Compound	Symmetry	Theory	Result
intermetallic YNiCu	No. 187	r²SCAN	L* value 80; color coordinate a* 4; color parameter b* -2; chroma in the CIE L*a*b* colour space 4
intermetallic La2RhPd2	No. 38	r²SCAN	L* value 74; color coordinate a* 1; color parameter b* -2; chroma in the CIE L*a*b* colour space 2
intermetallic La4Cu3Zn	No. 25	r²SCAN	L* value 84; color coordinate a* -4; color parameter b* 12; chroma in the CIE L*a*b* colour space 13
intermetallic YZnGa3	No. 5	r²SCAN	L* value 81; color coordinate a* 1; color parameter b* 0.00; chroma in the CIE L*a*b* colour space 1
Sc8Ru2Au	Imm2	r²SCAN	L* value 76; color coordinate a* 1; color parameter b* 2; chroma in the CIE L*a*b* colour space 2
zirconium titanium arsenide (Zr3Ti4As4)	No. 71	r²SCAN	L* value 76; color coordinate a* 1; color parameter b* 4; chroma in the CIE L*a*b* colour space 4
intermetallic SmPdZn	No. 189	r²SCAN	L* value 78; color coordinate a* -2; color parameter b* 6; chroma in the CIE L*a*b* colour space 7
intermetallic CuAg2In2	No. 15	r²SCAN	L* value 92; color coordinate a* -1; color parameter b* 1; chroma in the CIE L*a*b* colour space 2
magnesium titanium tin carbide (MgTi4SnC2)	No. 187	r²SCAN	L* value 74; color coordinate a* 3; color parameter b* 7; chroma in the CIE L*a*b* colour space 7
intermetallic Ba2Rh3AgSn4	No. 115	r²SCAN	L* value 78; color coordinate a* 3; color parameter b* 12; chroma in the CIE L*a*b* colour space 12
Ca2Au7Zn	P-4m2	r²SCAN	L* value 80; color coordinate a* 1; color parameter b* 14; chroma in the CIE L*a*b* colour space 14
BaRhP	Cmce	r²SCAN	L* value 68; color coordinate a* 4; color parameter b* 3; chroma in the CIE L*a*b* colour space 5
intermetallic VRu2Be	No. 123	r²SCAN	L* value 82; color coordinate a* 0.00; color parameter b* -3; chroma in the CIE L*a*b* colour space 3
Mg2Pd3Zn6	P-1	r²SCAN	L* value 83; color coordinate a* 3; color parameter b* 5; chroma in the CIE L*a*b* colour space 6
intermetallic MgHfAuZn	No. 216	r²SCAN	L* value 74; color coordinate a* 7; color parameter b* 6; chroma in the CIE L*a*b* colour space 9
intermetallic CaRhSn	No. 189	r²SCAN	L* value 80; color coordinate a* 3; color parameter b* 5; chroma in the CIE L*a*b* colour space 6
intermetallic LaPt3Cu2	No. 191	r²SCAN	L* value 82; color coordinate a* -1; color parameter b* 4; chroma in the CIE L*a*b* colour space 4
intermetallic Lu3Ni8Al	No. 194	r²SCAN	L* value 81; color coordinate a* -1; color parameter b* 4; chroma in the CIE L*a*b* colour space 4
rhodium platinum phosphide (RhPtP)	No. 216	r²SCAN	L* value 78; color coordinate a* -7; color parameter b* 14; chroma in the CIE L*a*b* colour space 16
HfTaNiSi2	C2/m	r²SCAN	L* value 75; color coordinate a* 1; color parameter b* 2; chroma in the CIE L*a*b* colour space 2
Mg14SiBi	No. 38	r²SCAN	L* value 94; color coordinate a* 0.00; color parameter b* 0.00; chroma in the CIE L*a*b* colour space 0.00
intermetallic Zn3Ga7	No. 12	r²SCAN	L* value 94; color coordinate a* 1; color parameter b* -1; chroma in the CIE L*a*b* colour space 1
Mg2Rh5GeB2	No. 127	r²SCAN	L* value 75; color parameter b* 5; chroma in the CIE L*a*b* colour space 5
lanthanum platinum zinc germanide (LaPtZnGe2)	No. 129	r²SCAN	L* value 77; color coordinate a* -1; color parameter b* 0.00; chroma in the CIE L*a*b* colour space 2